{"formula": "KFeO2", "sg": "R3", "xc": "r2SCAN meta-GGA", "unit cell volume (hexagonal axes) [Å³]": 648.7, "number of formula units Z": 9}
{"formula": "MoReS4", "sg": "P-6m2", "xc": "rev-vdW-DF2", "volume of the conventional unit cell [Å³]": 105.9, "number of formula units Z": 1}
{"formula": "ε-InSe", "xc": "DFT-LDA", "volume of the unit cell [Å³]": 223.1, "number of formula units Z": 4}
{"formula": "rock-salt AgCl", "xc": "DFT (PBE)", "unit cell volume [Å³]": 176.0, "number of formula units Z": 4}
{"formula": "Sc₃GeS₂", "sg": "Immm", "xc": "HSE12+SOC", "cell volume V (Z = 2) [Å³]": 224.2}
{"formula": "Ga2O3", "sg": "Ia-3", "xc": "GFN1-xTB (tight binding)", "unit-cell volume (80 atoms) [Å³]": 864.8, "volume per atom [Å³]": 10.81}
{"formula": "LiPr2S2F3", "sg": "Immm", "xc": "r2SCAN meta-GGA", "unit cell volume (16 atoms) [Å³]": 261.4}
{"formula": "Ti₅NiBSi₂", "sg": "Amm2", "xc": "DFT (PBEsol)", "unit cell volume (18 atoms) [Å³]": 242.6}
{"formula": "KAuS₂", "sg": "P4/mbm", "xc": "r2SCAN meta-GGA", "volume of the conventional unit cell [Å³]": 198.6, "number of atoms in the cell": 8, "volume per atom [Å³]": 24.82}
{"formula": "CuMnVSe₄", "sg": "Imma", "xc": "r2SCAN+rVV10", "volume of the unit cell [Å³]": 557.2, "number of formula units Z": 4, "volume per atom [Å³]": 19.90}
{"formula": "Zr₂AsTe₂", "sg": "R3̄m", "xc": "r2SCAN+rVV10", "unit-cell volume (hexagonal axes) [Å³]": 392.7, "number of atoms in the cell": 15}
{"formula": "corundum-type In2O3", "sg": "R-3c", "xc": "PET-OMat-S (machine-learned potential)", "unit cell volume (hexagonal axes, 30 atoms) [Å³]": 398.5, "volume per atom [Å³]": 13.28}
{"formula": "In₂TeS", "sg": "P1", "xc": "rVV10", "unit cell volume [Å³]": 119.6, "number of formula units Z": 1}
{"formula": "IrCoSi₂", "sg": "P2₁", "xc": "SevenNet-0 (machine-learned potential)", "unit cell volume (Z = 2) [Å³]": 99.30}
{"formula": "Ba2MgMoO6", "sg": "Fm-3m", "xc": "r2SCAN+rVV10", "volume of the conventional unit cell [Å³]": 525.2, "number of atoms in the cell": 40, "volume per atom [Å³]": 13.13}
{"formula": "BaFe₂O₃(OH)₂·9H₂O", "sg": "P1̄", "xc": "r2SCAN+U+rVV10", "unit-cell volume (Z = 2) [Å³]": 646.0}
{"formula": "BaSrIn₂P₂", "sg": "Imma", "xc": "PET-MAD-S 1.6 (machine-learned potential)", "unit-cell volume [Å³]": 751.4, "number of formula units Z": 4}
{"formula": "α-Ta₂C", "xc": "DFT (PBE)", "volume of the unit cell [Å³]": 41.94, "number of formula units Z": 1}
{"formula": "PbZr₃O₄F₆", "sg": "Fm3̄m", "xc": "SevenNet-0 (machine-learned potential)", "volume of the conventional unit cell (Z = 8) [Å³]": 1364, "volume per atom [Å³]": 12.18}
{"formula": "TiSiCO₆", "sg": "P2", "xc": "SevenNet-l3i5 (machine-learned potential)", "unit-cell volume [Å³]": 121.8, "number of formula units Z": 1}
{"formula": "MgLa2Y", "sg": "P4mm", "xc": "DFT (PBEsol)", "unit-cell volume [Å³]": 122.8, "number of formula units Z": 1}
{"formula": "PbC₂O₄·2H₂O", "sg": "Pnma", "xc": "r2SCAN+rVV10", "cell volume V [Å³]": 541.8, "number of atoms in the cell": 52}
{"formula": "Lu₂Ni₅B₄", "sg": "C2/m", "xc": "r2SCAN meta-GGA", "unit-cell volume (Z = 2) [Å³]": 250.6}
{"formula": "SnGeSeTe", "sg": "R3m", "xc": "r2SCAN meta-GGA", "cell volume (hexagonal axes) [Å³]": 338.8, "number of atoms in the cell": 12}